DFT results

At the r²SCAN level, Sc2Hf3N4 [P-3m1] shows an interband imaginary permittivity ε″ at 3 eV of 4.6 and an interband imaginary permittivity ε″ at 5 eV of 6.0.
At the r²SCAN level, Sr3Pd2Si4 [C2/m] shows an interband imaginary permittivity ε″ at 0.5 eV of 31, an interband imaginary permittivity ε″ at 0.75 eV of 24, an interband imaginary permittivity ε″ at 1 eV of 11, an interband imaginary permittivity ε″ at 1.25 eV of 9.9, an interband imaginary permittivity ε″ at 1.5 eV of 13 and an interband imaginary permittivity ε″ at 2 eV of 11.
According to r²SCAN, Y2PtAs2 [P63mc] has an interband imaginary permittivity ε″ at 0.5 eV of 12, an interband imaginary permittivity ε″ at 0.75 eV of 3.4, an interband imaginary permittivity ε″ at 1 eV of 8.6, an interband imaginary permittivity ε″ at 1.25 eV of 16, an interband imaginary permittivity ε″ at 1.5 eV of 21 and an interband imaginary permittivity ε″ at 2 eV of 14.
According to r²SCAN, Ni7Sb3 [C2/m] has an interband imaginary permittivity ε″ at 0.5 eV of 96, an interband imaginary permittivity ε″ at 0.75 eV of 64, an interband imaginary permittivity ε″ at 1 eV of 42, an interband imaginary permittivity ε″ at 1.25 eV of 33, an interband imaginary permittivity ε″ at 1.5 eV of 28 and an interband imaginary permittivity ε″ at 2 eV of 17.
According to r²SCAN, TiMoN [P4/nmm] has an interband imaginary permittivity ε″ at 3 eV of 14 and an interband imaginary permittivity ε″ at 5 eV of 13.
At the r²SCAN level, Sr2NiCu3Sb4 [P-4m2] shows an interband imaginary permittivity ε″ at 0.5 eV of 86, an interband imaginary permittivity ε″ at 0.75 eV of 44, an interband imaginary permittivity ε″ at 1 eV of 16, an interband imaginary permittivity ε″ at 1.25 eV of 8.3, an interband imaginary permittivity ε″ at 1.5 eV of 7.0 and an interband imaginary permittivity ε″ at 2 eV of 6.2.
According to r²SCAN, NiAs-type manganese monoantimonide [P63/mmc] has an interband imaginary permittivity ε″ at 0.5 eV of 83, an interband imaginary permittivity ε″ at 0.75 eV of 46, an interband imaginary permittivity ε″ at 1 eV of 29, an interband imaginary permittivity ε″ at 1.25 eV of 22, an interband imaginary permittivity ε″ at 1.5 eV of 18 and an interband imaginary permittivity ε″ at 2 eV of 13.
According to r²SCAN, Pd3AuSn2 [P-3m1] has an interband imaginary permittivity ε″ at 0.5 eV of 46, an interband imaginary permittivity ε″ at 0.75 eV of 32, an interband imaginary permittivity ε″ at 1 eV of 32, an interband imaginary permittivity ε″ at 1.25 eV of 19, an interband imaginary permittivity ε″ at 1.5 eV of 16 and an interband imaginary permittivity ε″ at 2 eV of 11.
According to r²SCAN, ordered Hf0.5Zr0.5C [R-3m] has an interband imaginary permittivity ε″ at 3 eV of 10 and an interband imaginary permittivity ε″ at 5 eV of 10.
At the r²SCAN level, BaPt2ZnAl [I-4m2] shows an interband imaginary permittivity ε″ at 0.5 eV of 42, an interband imaginary permittivity ε″ at 0.75 eV of 33, an interband imaginary permittivity ε″ at 1 eV of 32, an interband imaginary permittivity ε″ at 1.25 eV of 26, an interband imaginary permittivity ε″ at 1.5 eV of 23 and an interband imaginary permittivity ε″ at 2 eV of 12.
At the r²SCAN level, BaCu2Si2 [Cmcm] shows an interband imaginary permittivity ε″ at 0.5 eV of 29, an interband imaginary permittivity ε″ at 0.75 eV of 15, an interband imaginary permittivity ε″ at 1 eV of 13, an interband imaginary permittivity ε″ at 1.25 eV of 13, an interband imaginary permittivity ε″ at 1.5 eV of 19 and an interband imaginary permittivity ε″ at 2 eV of 14.
At the r²SCAN level, V3Ru3Pt2 [Pmmm] shows an interband imaginary permittivity ε″ at 0.5 eV of 89, an interband imaginary permittivity ε″ at 0.75 eV of 66, an interband imaginary permittivity ε″ at 1 eV of 52, an interband imaginary permittivity ε″ at 1.25 eV of 47, an interband imaginary permittivity ε″ at 1.5 eV of 42 and an interband imaginary permittivity ε″ at 2 eV of 43.
According to r²SCAN, CuZn3Al12 [P4/mmm] has an interband imaginary permittivity ε″ at 0.5 eV of 92, an interband imaginary permittivity ε″ at 0.75 eV of 49, an interband imaginary permittivity ε″ at 1 eV of 27, an interband imaginary permittivity ε″ at 1.25 eV of 16, an interband imaginary permittivity ε″ at 1.5 eV of 15 and an interband imaginary permittivity ε″ at 2 eV of 36.
At the r²SCAN level, Ti2NiAl [I4/mmm] shows an interband imaginary permittivity ε″ at 3 eV of 17 and an interband imaginary permittivity ε″ at 5 eV of 9.4.
At the r²SCAN level, CaFeRuSi2 [I-4m2] shows an interband imaginary permittivity ε″ at 3 eV of 12 and an interband imaginary permittivity ε″ at 5 eV of 6.4.
At the r²SCAN level, hcp Au [P63/mmc] shows an interband imaginary permittivity ε″ at 0.5 eV of 0.04, an interband imaginary permittivity ε″ at 0.75 eV of 0.08, an interband imaginary permittivity ε″ at 1 eV of 0.19, an interband imaginary permittivity ε″ at 1.25 eV of 0.60, an interband imaginary permittivity ε″ at 1.5 eV of 0.92 and an interband imaginary permittivity ε″ at 2 eV of 2.6.
According to r²SCAN, ScZr2Ir3 [P-3m1] has an interband imaginary permittivity ε″ at 3 eV of 12 and an interband imaginary permittivity ε″ at 5 eV of 14.
At the r²SCAN level, LaPtGa2Si [I4mm] shows an interband imaginary permittivity ε″ at 3 eV of 14 and an interband imaginary permittivity ε″ at 5 eV of 8.1.
According to r2SCAN+rVV10, Ba2Au2BiSb [P-6m2] has an interband imaginary permittivity ε″ at 0.5 eV of 7.9, an interband imaginary permittivity ε″ at 0.75 eV of 10, an interband imaginary permittivity ε″ at 1 eV of 10, an interband imaginary permittivity ε″ at 1.25 eV of 8.3, an interband imaginary permittivity ε″ at 1.5 eV of 9.0 and an interband imaginary permittivity ε″ at 2 eV of 25.
At the r²SCAN level, Au3Zn4Ga [P4/mmm] shows an interband imaginary permittivity ε″ at 3 eV of 10 and an interband imaginary permittivity ε″ at 5 eV of 3.3.
According to r²SCAN, Mg4Pd2In3 [C2/m] has an interband imaginary permittivity ε″ at 3 eV of 11 and an interband imaginary permittivity ε″ at 5 eV of 3.7.
At the r²SCAN level, Hg3Tl [Pm-3m] shows an interband imaginary permittivity ε″ at 0.5 eV of 34, an interband imaginary permittivity ε″ at 0.75 eV of 14, an interband imaginary permittivity ε″ at 1 eV of 6.4, an interband imaginary permittivity ε″ at 1.25 eV of 7.1, an interband imaginary permittivity ε″ at 1.5 eV of 8.8 and an interband imaginary permittivity ε″ at 2 eV of 9.3.
At the r2SCAN+rVV10 level, Rb2Hg2SnI4 [I4/mmm] shows an interband imaginary permittivity ε″ at 0.5 eV of 2.6, an interband imaginary permittivity ε″ at 0.75 eV of 30, an interband imaginary permittivity ε″ at 1 eV of 6.0, an interband imaginary permittivity ε″ at 1.25 eV of 2.0, an interband imaginary permittivity ε″ at 1.5 eV of 0.88 and an interband imaginary permittivity ε″ at 2 eV of 3.3.
According to r²SCAN, La2Zn3Ga4Sn [P-4m2] has an interband imaginary permittivity ε″ at 3 eV of 18 and an interband imaginary permittivity ε″ at 5 eV of 7.5.